DFT results

DFT (r2SCAN) run on tetragonal Zr₂InAl₂ in P4/mbm, #127 finished: ratio of absorption cross-section to particle volume for a small sphere suspended in water at wavelengths of 400 to 700 nm = 12 μm²/μm³, ratio of absorption cross-section to particle volume for a small sphere suspended in water at wavelengths of 700 to 1350 nm = 5.1 μm²/μm³
DFT (r2SCAN) run on monoclinic Na₂ZrTeS₂ in C2/m, #12 finished: valence-band separation Ev1 − Ev2 = 0.50 eV
r2SCAN+rVV10 with HSE06 band edges run on HfO₂(110) (Fm3̄m)/SiO₂(011̄1) (P3₂21) interface, lattice match 2 finished: ΔEv (film relative to the substrate) = 0.601 eV, ΔEc (film relative to the substrate) = -1.83 eV
hybrid DFT (HSE06) run on Cu2Au8Zn3 in Cmmm finished: calculated band gap = 0.0 eV
DFT (r2SCAN) run on orthorhombic CaLa₂N₂ in Immm, #71 finished: magnetic moment on the calcium atom = 0.03 Bohr magnetons, magnetic moment on the lanthanum atom = 0.04 Bohr magnetons
DFT (r2SCAN) run on D019 Mn3Ga in P63/mmc finished: Mn–Ga nearest-neighbor distance = 2.71 Å, shortest Mn–Mn distance = 2.71 Å
r2SCAN+rVV10 run on SiO₂(100) (I4̄2d) on a NiAl(110) (Pm3̄m) substrate (remark: an idealized interface; this method failed its lab check) finished: inverse areal capacitance of the interface with ions held fixed = -1.0 m²/F, EOT increase with ions held fixed = -0.3 Å
DFT (r2SCAN) run on FeNi9Pt2 in P4/mmm finished: plasma energy ħω_p = 5.53 eV, root mean square (RMS) electron velocity on the Fermi surface = 3.74 ×10⁵ m/s, ρ0 × λ = 8.61 ×10⁻¹⁶ Ω m², lowest plasma frequency ωp = 5.36 eV, largest principal value of ωp = 5.61 eV, product of bulk resistivity and mean free path (ρ0λ) along the optimal axis = 7.82 ×10⁻¹⁶ Ω m²
DFT (r2SCAN) run on triclinic Li₂UMo₂O₁₀ in P1̄, #2 finished: Vzz at the Li nucleus = -0.039 ×10²¹ V/m², (Vxx − Vyy)/Vzz at the Li site = 0.48, Li quadrupolar coupling magnitude = 0.037 MHz, Li NQR frequency ν_NQR (highest line) = 0.019 MHz, Vzz at the U nucleus = 85.9 ×10²¹ V/m², (Vxx − Vyy)/Vzz at the U site = 0.08
DFT (r2SCAN) run on rutile tin(IV) oxide, Zn_Sn–Al_Sn pair (remark: the host may rearrange around Al_Sn–Zn_Sn(0); the host may rearrange around Al_Sn–Zn_Sn(-1)) finished: acceptor ionization energy (-/0) = 0.22 eV
r2SCAN+rVV10 run on Zr₉S₂(001) (I4₁/amd) on a Mo(100) (Im3̄m) substrate finished: W_sep = 4.80 J/m², minimum distance across the interface d_min = 2.68 Å, contact potential difference Φ(film) − Φ(substrate) = -0.38 eV
r2SCAN+rVV10 run on AlP(110) (F4̄3m) on a GeTe(100) (Fm3̄m) substrate finished: W_sep = 0.62 J/m², minimum distance across the interface d_min = 2.42 Å, dipole-induced potential shift at the interface = 0.00 eV